DFT results

crystal; symmetry; case; observed; method; remark; result
CdZn3Te4; Pm; on the lattice of MgZn3Te4; -; DFT (PBEsol); without LO-TO splitting; highest-frequency Γ mode without LO–TO splitting 187 1/cm
IrCoTi2Zr2Si4; C222, orthorhombic; -; -; DFT (PBEsol); -; E_form -0.75 eV atom⁻¹
Y4Al2O; I4/mmm; -; -; r2SCAN meta-GGA; -; "real relative permittivity (n² − k²) at 633 nm -3.3; imaginary dielectric function ε2(633 nm) 15"
Fe7Ga; I4/mmm; -; -; PBEsol+DMFT at 600 K with a fixed double counting; -; "percentage of magnetic-ion-derived states at the poorer edge of the DMFT gap Eg, reported as 0 if Eg is zero or set by a wide band 0.00 %; DMFT average long-lived local moment per Fe atom 1.74 μ_B"
BiSnIn; P6_3/mmc, hexagonal; (11-24) surface plane; -; r2SCAN+rVV10; -; γ_surf 0.51 J/m²
YLaTe3; Cmcm, orthorhombic; at a temperature of 600 K; -; r2SCAN+rVV10; -; "cutoff frequency for 50% of the phonon heat transport in 100 nm grains 60 1/cm; cutoff frequency for 90% of the phonon heat transport in 100 nm grains 141 1/cm"
Cd4SeSPo2; I-4; -; -; HSE06 hybrid DFT; -; computed E_gap 0.67 eV
InY3N2; P6_3/mmc, hexagonal; -; -; r2SCAN+rVV10; -; magnetization M 0.00 μB/atom
Sr(BF4)2; P-3m1; -; -; r2SCAN+rVV10; has imaginary modes; "softest phonon mode frequency (negative if unstable) -46 1/cm; highest phonon frequency ω_max 1251 1/cm; maximum longitudinal phonon frequency at the Gamma point 1248 1/cm"
orthorhombic GaNdO3; -; -; -; revTPSS; -; E_form -2.72 eV atom⁻¹
AlGaBaTe4; P4/nbm, tetragonal; at a temperature of 300 K; -; r2SCAN+rVV10; -; "frequency ω at which the normalized cumulative κL reaches 50% 28 1/cm; frequency ω at which the normalized cumulative κL reaches 90% 83 1/cm"
Li3BC2; Cm, monoclinic; -; -; vdW-DF-cx; -; "crystallographic density Dx 1.60 g/cm3; formation energy with respect to competing phases 52 meV/atom; electronic density of states at the Fermi level N(EF) 0.23 per eV per atom"
ordered LaRhSi0.5Ge0.5N; Imma, orthorhombic; pressurized to 5 GPa; -; DFT (PBEsol); -; D(E) averaged from about 0.4 eV below to about 0.4 eV above EF 0.372 states/eV per atom
HfPu2Cs2Se6; C2/m, monoclinic; -; -; r2SCAN+rVV10; -; "formation energy relative to the convex hull 10 meV/atom; atomisation energy per atom 4.65 eV atom⁻¹; crystallographic density Dx 6.23 g/cm3; spin-orbit-corrected formation energy per atom -1.736 eV atom⁻¹"
La3ScGe3; Cmce; -; -; r2SCAN meta-GGA; the magnetic order is undecided; magnetization M 0.09 μB/atom
Ho2ReC2; Pnma; -; -; r2SCAN meta-GGA; -; "real relative permittivity (n² − k²) at 633 nm 5.7; imaginary dielectric function ε2(633 nm) 14"
Al3Pd2MnTi3; P-62m, hexagonal; -; -; r2SCAN + spin-orbit coupling; -; "magnetic anisotropy constant K -0.22 MJ/m³; magnetocrystalline anisotropy (MCA) -0.046 meV per magnetic atom; spin magnetization μ₀M 0.06 T"
IrPTe; Pbca, orthorhombic; -; -; HSE06 + spin-orbit coupling; -; "undoped electrical conductivity over relaxation time along the a axis at 900 K 0.00064 ×10¹⁸ per Ω m s; relaxation-time-normalized electrical conductivity of the undoped crystal parallel to the b axis at 900 K 0.00069 ×10¹⁸ per Ω m s; intrinsic σ/τ along c at 900 K 0.0014 ×10¹⁸ per Ω m s"
SiTe2; Ibam; -; -; r2SCAN+D3(BJ); without LO-TO splitting; highest-frequency Γ mode without LO–TO splitting 413 1/cm
ScBiTe3; R3m, rhombohedral; -; -; r2SCAN+rVV10; -; "EFG Vzz (Bi) 3.06 ×10²¹ V/m²; electric field gradient asymmetry η at the bismuth nucleus 0.00; magnitude of e²qQ/h at the Bi site 31.2 MHz; max. NQR freq. (Bi) 5.20 MHz; EFG Vzz (Sc) 0.22 ×10²¹ V/m²; electric field gradient asymmetry η at the scandium nucleus 0.00"
LuCsSeTe; R3m, rhombohedral; -; -; PET-OMat-S (machine-learned potential); -; lowest optical-branch frequency at the BZ center (negative for an imaginary mode) 47.98 1/cm
MnCu5Ge2; P4/mmm; -; -; r2SCAN meta-GGA; -; cell volume per atom 12.8 Å³ per atom
Mg3CaO4; Cmmm, orthorhombic; -; -; r2SCAN meta-GGA; -; "one-dimensional rms displacement of Ca atoms at 298 K 0.060 Å; one-dimensional rms displacement of Mg atoms at 298 K 0.071 Å; one-dimensional rms displacement of O atoms at 298 K 0.069 Å"
FeSi-type RuSi; P2_13, cubic; -; -; r2SCAN meta-GGA; signs depend on the cell's orientation; piezoelectric strain coefficient d14 -8.5 pC/N
Cu3Si; Pmm2, orthorhombic; -; Cu3Si (phase not stated): formation enthalpy = -13.6 kJ/mol; r2SCAN meta-GGA; -; E_form 0.00 eV atom⁻¹
NpS; Fm-3m; -; -; r2SCAN meta-GGA; -; "mean atoms-in-molecules (AIM) basin volume for Np 21.5 Å³; mean atoms-in-molecules (AIM) basin volume for S 23.9 Å³"
cubic VN(100) deposited on cubic Cu3NbSe4(100); -; -; -; r2SCAN+rVV10 with HSE06 band edges; this method failed a lab check: a barrier's change between two metals on one substrate; "barrier height ΦBn 0.53 eV; barrier height ΦBp 1.62 eV"
Al2Ru2YB; P4/mmm, tetragonal; -; -; r2SCAN meta-GGA; -; "R(450 nm) 36 %; R(550 nm) 39 %; R(633 nm) 41 %; R(650 nm) 42 %"
NaSbSe2; R-3m, rhombohedral; -; -; PET-OMat-S (machine-learned potential); -; E_form -0.64 eV atom⁻¹
LuAlO3; Pnma; -; -; r2SCAN meta-GGA; -; "rms displacement u_rms of O along [100] at T = 298 K 0.064 Å; square root of the b-axis mean-square displacement of O at 298 K 0.065 Å; rms thermal displacement of O atoms parallel to c at 298 K 0.065 Å"
AlCrV3; C2/m, monoclinic; -; -; r2SCAN meta-GGA; -; "elastic stiffness C11 192 GPa; elastic stiffness C12 80.0 GPa; elastic stiffness C13 102 GPa; elastic stiffness C22 220 GPa; elastic stiffness C23 76.9 GPa; elastic stiffness C33 226 GPa"
MoCs2SCl5; I4mm, tetragonal; -; -; r2SCAN+U+rVV10; -; "electron eff. mass (ab plane) 14 mₑ; c-axis electron effective mass 7.5 mₑ"